DFT results

r²SCAN predicts that monoclinic CaZnSiO$_4$·H$_2$O (space group Cc, no. 9) (temperature: 300 K) has a 3rd-order/2nd-order force ratio in percent for thermal displacements with classical statistics of 16, a four-phonon percentage of the total scattering rate of heat-carrying phonons of 8 and a percentage of κ$_{lat}$ carried by phonon coherences of 8.
r²SCAN gives monoclinic Hf$_2$TiPd$_4$As$_4$ (space group Pm, no. 6) an average Bader charge of Hf of 1.73 e, an average Bader charge of Ti of 1.51 e, an average Bader charge of Pd of -0.45 e and an average Bader charge of As of -0.79 e.